Computed values

## AgTlI2 (I4/mcm)
HSE06 results
conventional cell volume: 563.1 Å³
number of atoms in the cell: 16

## Ga5Al3P8 (Amm2)
HSE06 results
unit cell volume: 652.9 Å³
number of atoms in the cell: 32

## UFeSn (P-62m)
PET-OMat-S (machine-learned potential) results
volume of the unit cell (Z = 3): 172.9 Å³
volume per atom: 19.21 Å³

## SiGeC2 (P-4m2)
PBEsol results
cell volume: 44.37 Å³
number of atoms in the cell: 4

## YGeS (P4/nmm)
r2SCAN results
unit cell volume (Z = 2): 125.5 Å³

## HfZr2S6 (P-3m1)
LDA results
unit cell volume: 161.6 Å³
number of atoms in the cell: 9

## ScZrPt6 (P4/mmm)
r2SCAN results
unit cell volume: 128.0 Å³
number of formula units Z: 1

## RbCsI2O6 (Pm)
HSE06 results
conventional cell volume: 203.0 Å³
number of formula units Z: 1
volume per atom: 20.30 Å³

## HfScIr2 (Fm-3m)
HSE03 results
cell volume (16 atoms): 272.5 Å³
volume per atom: 17.03 Å³

## PdNb2Se6 (C2/m)
rVV10 results
unit-cell volume (18 atoms): 413.0 Å³

## KBaBiCl6 (Pc)
r2SCAN+rVV10 results
conventional cell volume: 578.2 Å³
number of atoms in the cell: 18

## Y3NiO6 (P21/c)
r2SCAN+U results
conventional cell volume (80 atoms): 1087 Å³

## TaAgGa (P4/nmm)
r2SCAN+SOC results
volume of the conventional unit cell: 102.5 Å³
number of atoms in the cell: 6

## V6IrAl (Amm2)
r2SCAN results
cell volume (16 atoms): 214.7 Å³

## Ba2LaLuPd4P4 (C2/m)
PBEsol results
unit cell volume (24 atoms): 508.3 Å³
volume per atom: 21.18 Å³

## Li2Co3F12 (P1)
r2SCAN+U results
unit cell volume: 183.4 Å³
number of formula units Z: 1

## MgPbO2 (P4/nmm)
LAK results
unit cell volume: 151.6 Å³
number of formula units Z: 2

## InSn (P63/mmc)
PBEsol results
conventional cell volume (4 atoms): 112.6 Å³

## CsCl-type PdLi (Pm-3m)
vdW-DF3-opt2 results
unit-cell volume: 25.95 Å³
number of formula units Z: 1

## Ti2GaN MAX phase
r2SCAN results
unit cell volume: 103.5 Å³
number of formula units Z: 2

## La12AgTa3O28 (P2/m)
r2SCANh results
cell volume V: 653.4 Å³
number of formula units Z: 1

## Sr2CoN2 (I4/mmm)
r2SCAN results
cell volume V: 185.5 Å³
number of atoms in the cell: 10
volume per atom: 18.55 Å³

## fluorite-type LaH2 (Fm-3m)
HSEsol results
conventional cell volume (12 atoms): 176.6 Å³

## RbAu5 (P6/mmm)
PET-MAD-S 1.6 (machine-learned potential) results
volume of the conventional unit cell: 133.6 Å³
number of formula units Z: 1
volume per atom: 22.27 Å³

## BaMgOS (P63mc)
PBEsol results
volume of the unit cell (Z = 2): 176.1 Å³
volume per atom: 22.01 Å³

## Ca2Mn2PdAs3 (P63/mmc)
r2SCAN results
unit-cell volume (16 atoms): 344.5 Å³

## Pd7WSe16 (R-3)
r2SCAN+rVV10 results
unit-cell volume (hexagonal axes): 1419 Å³
number of atoms in the cell: 72

## InS (P41212)
PBEsol results
cell volume: 518.9 Å³
number of formula units Z: 8

## HfZr2MoTe8 (C2/m)
r2SCAN+rVV10 results
cell volume (24 atoms): 700.9 Å³
volume per atom: 29.20 Å³

## Rb3Na2SiP3 (Pnma)
LAK results
unit cell volume (Z = 4): 1070 Å³
volume per atom: 29.71 Å³

## CaCo4B (P6/mmm)
r2SCAN results
volume of the conventional unit cell (Z = 2): 151.0 Å³

## CoPtSe4 (P2/m)
rVV10 results
cell volume V (Z = 1): 120.9 Å³